Simulation summary

We ran r2SCAN on ScPtF6 (P-1) and found that its volume of the unit cell (8 atoms) is 111.0 Å³.